Simulation summary

Formula, Symmetry, Method, Cell volume (8 atoms) [Å³]
Ba2Mg2Ag2AlGa, #6, PBEsol, 223.2